Calculated properties

Calculations on eta-AuSn4 (Ccce) with DFT (r2SCAN) yield a field gradient Vzz (Sn) of 4.40 ×10²¹ V/m² and a field gradient's asymmetry (Sn) of 0.78.